Simulation summary

Calculations on SrSb2 [Cmm2] with r2SCAN+rVV10 yield a unscreened plasma energy of free electrons of 2.08 eV, a lowest plasmon of 13.59 eV, a sunlight absorbed by an opaque piece of 53 %, a daylight through a 10 nm film of 25 %, a width of hyperbolic range of 0.00 eV and a mean interband ε2 from 800 to 2500 nm of 19.
Calculations on MoNi4Pt3 [Immm] with r2SCAN yield a magnetisation of 0.35 T and a spin polarisation at Fermi level of -44 %.
With r2SCAN, we obtain for Cs3RbTl2F6 [C2/m] a field gradient Vzz (Rb) of 2.86 ×10²¹ V/m², a field gradient's asymmetry (Rb) of 0.30, a quadrupole coupling size (Rb) of 9.25 MHz, a highest NQR line (Rb) of 4.69 MHz, a field gradient Vzz (Tl) of 3.54 ×10²¹ V/m² and a field gradient's asymmetry (Tl) of 0.00.
With r2SCAN, we obtain for Ag3Zn2Ga3 [P-1] a resistivity times mean free path along worst axis of 12.4 ×10⁻¹⁶ Ω m².
With HSE06, we obtain for TaRuCoGa [F-43m] a density of states within about 0.2 eV of the Fermi level of 0.243 states/eV per atom, a spin polarisation near the Fermi level of 99.91 % and a largest spin moment on one atom of 1.487 μB.
With r2SCAN+rVV10, we obtain for non-crystalline SiLaZrON (18.8 at.% Si, 9 at.% La, 8.3 at.% Zr, 56.2 at.% O and 7.7 at.% N) (remark: a learned potential made the glass) a density of 4.33 g/cm³.
With phonons at Γ and the response to a field (r2SCAN), we obtain for Zn2Sb3As [P4_1] (temperature: 900, bands: hse06, carriers: electrons, doping: 19) a static permittivity, as AMSET was given it of 13.9 and a polar phonon's effective energy of 20 meV.
With r2SCAN, we obtain for CePt2B(0001) surface [P6_222] (top layer B, then CePt2 and, on the other side, top layer CePt2, then B) a mean surface energy of 1.54 J/m² and a mean tensile surface stress averaged over directions of 0.7 N/m.
Calculations on PaNBr [R-3m] with r2SCAN+rVV10 yield an electron mass (in the ab plane) of 7.5 m_e and an electron mass (along c) of 18 m_e.
Calculations on monoclinic CaSi2O5 with r2SCAN yield a distance to the next valence band of 0.10 eV.
With r2SCAN+rVV10, we obtain for Zn2(O2)F4 [C2/m] a hole density of states mass of 13 m_e, an effective density of valence states at 300 K of 1.2e+21 per cm³ and a distance to the next valence band of its spin of 0.13 eV.
With r2SCAN, we obtain for SrMgCu2 [R3m] (cell parameters taken from SrMgZn2) a density of states within about 0.2 eV of the Fermi level of 0.481 states/eV per atom, a mean Fermi velocity of 6.486 10⁵ m/s, a Drude plasma energy (mean over directions) of 5.188 eV, a Drude plasma energy (in the basal plane) of 5.821 eV, a resistivity times mean free path, ρλ (mean over directions) of 14.32 10⁻¹⁶ Ω m² and a resistivity times mean free path, ρλ (in the basal plane) of 12.07 10⁻¹⁶ Ω m².
Calculations on β-Si3N4 [P6_3/m] (under +1.12% shear between [0001] and [1-100]) with r2SCAN yield a static permittivity of 7.7. In experiments on unstrained Si3N4 (P63/m), the static permittivity is 7.9 (ceramic, hot-pressed, at 10 GHz).
With r2SCAN+rVV10, we obtain for Fd-3m C(100) on Pm-3m PbTiO3(100), fit 2 a shortest distance across of 1.27 Å.
With r2SCAN + spin-orbit coupling, we obtain for holes in Li6MoN4 [P4_2/nmc] a Seebeck coefficient at 900 K (doping 1e+18 per cm³) of 799 μV/K, a Seebeck coefficient at 900 K (doping 1e+19 per cm³) of 601 μV/K, a Seebeck coefficient at 900 K (doping 1e+20 per cm³) of 404 μV/K and a Seebeck coefficient at 900 K (doping 1e+21 per cm³) of 216 μV/K.
With r2SCAN, we obtain for Pd and Ti on each other's sites in Ti3Pd5 [P4/mmm] (charge: 0) an energy to exchange two nearby atoms of 0.74 eV.
Calculations on VNi2Rh6 [C2/m] with r2SCAN yield a field gradient Vzz (V) of -0.96 ×10²¹ V/m², a field gradient's asymmetry (V) of 0.31, a quadrupole coupling size (V) of 1.21 MHz, a highest NQR line (V) of 0.256 MHz, a field gradient Vzz (Ni) of 0.64 ×10²¹ V/m² and a field gradient's asymmetry (Ni) of 0.57.
With PET-MAD-S 1.6 (machine-learned potential), we obtain for LuTaS4 [C2/c] (+1% uniaxial strain along [001]) a lowest optical phonon at the zone centre (negative if imaginary) of 69.35 cm⁻¹.
Calculations on Nb2Pt9Zn [P4/mmm] with r2SCAN yield an electrons per atom (filled shells, Nb 4d) of 4.0, a band centre from the Fermi level (filled shells, Nb 4d) of -4.33 eV, an electrons per atom (filled shells, Pt 5d) of 9.0, a band centre from the Fermi level (filled shells, Pt 5d) of -4.07 eV, an electrons per atom (filled shells, Zn 3d) of 10 and a band centre from the Fermi level (filled shells, Zn 3d) of -7.56 eV.
Calculations on the complex formed by a copper interstitial and a silicon-for-hafnium substitution in monoclinic HfO2 with HSE06 (remark: some electrons of Si_Hf(-2) may be the host's own) yield a binding energy (positive if they attract) (Si_Hf(-2) + Cu_i(+1) → Si_Hf–Cu_i(-1)) of 2.20 eV.
With r2SCAN+rVV10 with HSE06 band edges, we obtain for a native sulfur interstitial in β-GeS2 [P2_1/c] a transition level above valence band (+2/+1) of 0.45 eV, a transition level below conduction band (+2/+1) of 3.02 eV, a transition level above valence band (+1/0) of 0.57 eV, a transition level below conduction band (+1/0) of 2.90 eV, a transition level above valence band (0/-2) of 3.29 eV and a transition level below conduction band (0/-2) of 0.17 eV.
Calculations on MgSn2 [R-3m] with r2SCAN yield a states at the Fermi level of 0.30 per eV per atom.
Calculations on PtAu2Zn7 [P3m1] with r2SCAN yield a reflectance (450 nm) of 62 %, a reflectance (550 nm) of 82 %, a reflectance (633 nm) of 87 % and a reflectance (650 nm) of 87 %.
With HSE06 + spin-orbit coupling, we obtain for RuAl2 [I4/mmm] a undoped Seebeck coefficient (300 K) of 484 μV/K, a undoped Seebeck coefficient (600 K) of 256 μV/K and a undoped Seebeck coefficient (900 K) of 188 μV/K.